First-principles data

DFT-r2SCAN gives LiTl2AlCl6 (Fm-3m) a highest NQR line (Cl) of 10.7 MHz.
DFT-r2SCAN predicts that Ba2 Hf1 Ir1 O6 (Fm-3m) has a highest NQR line (O) of 1.48 MHz.
DFT-r2SCAN gives NaEuIrH6 (F-43m) a highest NQR line (H) of 0.062 MHz.
r2SCAN+U predicts that Co1 O4 Rh2 (Fd-3m) has a highest NQR line (O) of 0.018 MHz.
DFT-r2SCAN gives Ag3 O4 Sr1 (Pm-3n) a highest NQR line (O) of 2.40 MHz.
DFT-r2SCAN predicts that Hg1 Rh2 S4 (Fd-3m) has a highest NQR line (S) of 2.09 MHz.
DFT-r2SCAN predicts that Eu2 O6 Sb1 Sc1 (Fm-3m) has a highest NQR line (O) of 1.14 MHz.
DFT-r2SCAN gives B3 Ba4 N6 Sr1 (Im-3m) a highest NQR line (N) of 0.184 MHz.
r2SCAN+U predicts that Ba2 Co1 O6 Pa1 (Fm-3m) has a highest NQR line (O) of 0.946 MHz.
DFT-r2SCAN predicts that H6 Ir1 K1 Sr1 (F-43m) has a highest NQR line (H) of 0.062 MHz.
r2SCAN+U gives Ba2 Mn1 O6 Te1 (Fm-3m) a highest NQR line (O) of 2.21 MHz.